{"formula": "KLa2MnO5", "sg": "Immm", "xc": "HISS", "remark": "another spin order may be lower", "magnetic moment per formula unit [μB]": 4.00}
{"formula": "SmMgIn", "sg": "P-62m", "xc": "DFT-r2SCAN", "remark": "4f moments left out", "net magnetic moment [μB/formula unit]": 0.00}
{"formula": "Na2HgSiO4", "sg": "I-42m", "xc": "DFT-r2SCAN", "total magnetic moment [μB per formula unit]": 0.00}
{"formula": "LuZnAsO", "sg": "P4/nmm", "xc": "DFT-HSE06", "magnetic moment per formula unit [μB]": 0.00}